Q: What does r2SCAN give for Mg<sub>2</sub>MnN<sub>2</sub> [C2/m] (for T = 600 K)?
A: The size of cubic forces relative to harmonic forces in per cent for classical thermal motion is 22, the percent 4-phonon contribution to τ⁻¹ of heat-carrying phonons is 14 and the wave-like tunneling share of κ<sub>L</sub> in percent is 7.

Q: What does r2SCAN+rVV10 give for Al<sub>2</sub>SnBr<sub>8</sub> [C2/m]?
A: The energy above the convex hull is 18 meV atom⁻¹, the cohesive energy per atom is 3.20 eV/atom, the ρ<sub>calc</sub> is 3.65 g/cm³ and the spin-orbit-corrected formation energy per atom is -1.117 eV/atom.

Q: What does r2SCAN + SOC give for hole-type charge carriers in zinc selenate [Cmcm]?
A: The thermoelectric power at 900 K and a carrier density of 1e+18 cm⁻³ is 795 μV K⁻¹, the thermoelectric power at 900 K and a carrier density of 1e+19 cm⁻³ is 596 μV K⁻¹, the thermoelectric power at 900 K and a carrier density of 1e+20 cm⁻³ is 399 μV K⁻¹ and the thermoelectric power at 900 K and a carrier density of 1e+21 cm⁻³ is 208 μV K⁻¹.

Q: What does r2SCAN give for eta-carbide-type Ti<sub>3</sub>Cu<sub>3</sub>O (110) (top layer Ti<sub>2</sub>Cu<sub>3</sub>O, then Cu)?
A: The E<sub>vac</sub> − E<sub>F</sub> is 3.67 eV.

Q: What does HSE06 give for C6H4S4 [P21/c]?
A: The computed E<sub>gap</sub> is 2.16 eV.

Q: What does r2SCAN+U give for Ra<sub>2</sub>Cu<sub>2</sub>VF<sub>12</sub> [P-1]?
A: The magnetization is 0.049 T.

Task: estimate the r2SCAN result for Zr<sub>2</sub>NbRu<sub>3</sub> [Cmmm].
Answer: bare plasma frequency ω<sub>pl</sub> 4.63 eV, Fermi velocity v<sub>F</sub> (rms) 4.80 ×10⁵ m/s, figure of merit ρ<sub>0λ</sub> 12.4 ×10⁻¹⁶ Ω m², lowest plasma frequency ω<sub>p</sub> 3.76 eV, maximum plasma frequency 5.05 eV and product of bulk resistivity and mean free path (ρ<sub>0λ</sub>) along the optimal axis 10.7 ×10⁻¹⁶ Ω m²

Q: What does HSE06 give for NaLi<sub>4</sub>NBr<sub>2</sub> (11-20) [R-3m] (d<sub>slab</sub> = 5.7 Å)?
A: The surface IP is 4.00 eV.

Q: What does HSE06 + SOC give for the In<sub>x</sub>Ga<sub>1−x</sub>As (x = 0.0625)/Si<sub>1−x</sub>Ge<sub>x</sub> (x = 0.96875) interface, pseudomorphic on GaAs(110) (remark: this method failed a lab check: barrier for electrons)?
A: The conduction band offset (Si<sub>0.03125</sub>Ge<sub>0.96875</sub> relative to In<sub>0.0625</sub>Ga<sub>0.9375</sub>As) is 0.0423 eV.

Q: What does HSE06 give for CsAl(CN<sub>2</sub>)<sub>2</sub> [I-42d]?
A: The computed E<sub>gap</sub> is 4.63 eV.

Task: estimate the r2SCAN result for LuRh<sub>3</sub>B<sub>2</sub> [P6/mmm].
Answer: ħω_p (intraband, unscreened) 4.90 eV, unscreened plasma energy (minimum over polarisation directions) 2.84 eV, lowest plasmon energy 12.97 eV, −ε′/ε″ (633 nm) 0.07, opaque-surface solar absorptance α<sub>sol</sub> 40 % and T<sub>lum</sub> (film thickness 10 nm) 29 %

Q: What does r2SCAN+rVV10 give for TmIn<sub>3</sub>(100) (Pm-3m)/ZnO<sub>2</sub>H<sub>2</sub>(101) (P2<sub>1</sub>2<sub>1</sub>2<sub>1</sub>) (remark: this method failed a lab check: work of separation)?
A: The separation work is 1.15 J/m^2.